Tm₅Ge₃C (P6₃/mcm, #193)
functional: r2SCAN
small-sphere absorption in water over the 400–700 nm range: 15 μm²/μm³
small-sphere absorption in water over the 700–1350 nm range: 6.0 μm²/μm³

Mg₄IrAu₂ (R3̄m, #166)
functional: r2SCAN
small-sphere absorption in water over the 400–700 nm range: 17 μm²/μm³
small-sphere absorption in water over the 700–1350 nm range: 6.4 μm²/μm³

Ni₂Ga₃ (P3̄m1, #164)
functional: r2SCAN
small-sphere absorption in water over the 400–700 nm range: 15 μm²/μm³
small-sphere absorption in water over the 700–1350 nm range: 7.4 μm²/μm³

Rh₂Cu₅ (C2/c, #15)
functional: r2SCAN
small-sphere absorption in water over the 400–700 nm range: 14 μm²/μm³
small-sphere absorption in water over the 700–1350 nm range: 3.6 μm²/μm³